Compound; Space group; Case; Theory; Remark; Calculated band gap Eg [eV]
CuTiSb; I4/mmm; (100) surface, slab thickness = 11.6 Å; r²SCAN+SOC; -; 0.00
Si2TeS; Cc; -; HSE06; -; 1.06
BiSF; P3m1; -; HSE06+D3; doubtful: it relaxed to a cell whose proportions differ from the given one's by over 8%; 2.27
CClF₃; Cmc2₁; 2 GPa; HSE06+D3; -; 8.80